Computed values

| Formula | Space group | Method | Cell volume [Å³] | Number of atoms in the cell |
|---|---|---|---|---|
| Ir8As23P | Pm | r²SCAN | 613.1 | 32 |